First-principles data

According to DFT-PBE, SrCdBi2 [#139] has a net magnetic moment μ of 0.00 μ_B/atom.
According to DFT-HSE06, ZnBe3Se4 [#121] has a calculated E_gap of 3.52 eV.
According to MACE-MPA-0+D3(BJ) (machine-learned potential), a sheet of BiSb3Se2Te4 [Pm] (2 layers) has a cleavage energy of 0.44 J/m².
According to DFT-r2SCAN, AgSb [#187] has a lowest optical phonon frequency at Γ (imaginary shown as negative) of 43.59 1/cm.
At the DFT-r2SCAN level, RhPtGe [#189] shows a ΔHf of -0.39 eV atom⁻¹.
At the DFT-r2SCAN level, a neutral Si antisite on the Co site (next to 7 Si and 1 V) in VCoNiSi3 [#160] (36 atoms/cell) shows an avg. 1NN radial relaxation around the defect (+ outward, − inward) of 0.127 Å and a maximum change in position of a host atom of 0.191 Å.
At the DFT-r2SCAN level, Ti2RuCu [#99] shows a calculated E_gap of 0.00 eV.
At the DFT-r2SCAN level, CaNi3In2 [P6/mmm] shows a net magnetic moment μ of 0.00 μ_B/atom.
According to DFT-PBE, K6Te5 [#157] has a density ρ of 2.84 g/cm^3, an energy relative to competing phases of 33 meV atom⁻¹ and a cohesive energy of 2.44 eV atom⁻¹.
Measurements on unstrained Sn (α (gray tin), Fd-3m) find a band gap of 0.0 eV (zero-gap). According to rSCAN, alpha-Sn (+4.5% biaxial strain parallel to (001)) has a calculated E_gap of 0.00 eV.
According to MACE-MPA-0+D3(BJ) (machine-learned potential), an atomically thin sheet of WMoS2Se2 [#8] (thickness of 2 layers) has a cleavage energy of 0.51 J/m².
According to DFT-r2SCAN, GdHS [#194] has a cell volume per atom of 15.7 Å³/atom.
At the DFT-r2SCAN level, Cu7SnBi [#129] shows a density ρ of 9.20 g/cm^3, a cohesive energy of 3.56 eV atom⁻¹ and a density of states at the Fermi level of 0.364 per eV per atom.
At the r²SCAN+rVV10 level, Hg3S2I2 [#74] shows a net magnetic moment μ of 0.00 μ_B/atom.
In experiments on GaAs (F-43m), the hole mass is 0.45 m_e (zincblende). According to DFT-PBE, ZB GaAs has a harmonic average of the effective mass of holes over crystal directions of 0.061 m_e.
At the DFT-HSE06 level, beta-KTe shows a calculated E_gap of 1.45 eV.